FeCoRh6 (space group P4/mmm) by r2SCAN → plasma frequency 5.88 eV, r.m.s. Fermi speed 4.70 ×10⁵ m/s, electrical resistivity times electron MFP 7.40 ×10⁻¹⁶ Ω m², minimum plasma frequency 5.60 eV, largest intraband plasma frequency 6.02 eV, resistivity scaling figure of merit ρλ for the best axis 7.13 ×10⁻¹⁶ Ω m²
PtLa2NaO6 (space group P2_1/c) by r2SCAN → plasma frequency 0.41 eV, r.m.s. Fermi speed 0.62 ×10⁵ m/s, electrical resistivity times electron MFP 208 ×10⁻¹⁶ Ω m², minimum plasma frequency 0.32 eV, largest intraband plasma frequency 0.51 eV, resistivity scaling figure of merit ρλ for the best axis 144 ×10⁻¹⁶ Ω m²